BiW/amorphous zirconia interface by r2SCAN with HSE06 band edges (remark: a learned potential made the glass; doubtful) => p-SBH 3.58 eV
Ti₃Si/amorphous hafnium silicate interface by r2SCAN with HSE06 band edges (remark: a learned potential made the glass; doubtful) => p-SBH 4.782 eV
Ti₃Y/amorphous zirconia interface by r2SCAN with HSE06 band edges (remark: a learned potential made the glass; doubtful) => p-SBH 4.32 eV
largely disordered BeRe on amorphous Al2O3 with 4.5 O/nm² between them by r2SCAN with HSE06 band edges (remark: a learned potential made the glass; doubtful) => p-SBH 4.072 eV